Simulation summary

[r²SCAN] tetragonal InSb2O4Cl (space group P4/mmm): electron density-of-states effective mass = 0.29 m_0, conduction band effective density of states N_c at room temperature = 3.9e+18 per cm³, energy separation to the next conduction band = 1.69 eV, m_h* = 0.80 m_0, hole DOS effective mass = 1.4 m_0, effective DOS N_v (T = 300 K) = 4e+19 per cm³
[r²SCAN] tetragonal Rb3ZnH5 (space group I4/mcm): electron density-of-states effective mass = 1.8 m_0, conduction band effective density of states N_c at room temperature = 6.1e+19 per cm³, energy separation to the next conduction band = 0.00 eV, m_h* = 1.2 m_0, hole DOS effective mass = 1.2 m_0, effective DOS N_v (T = 300 K) = 3.2e+19 per cm³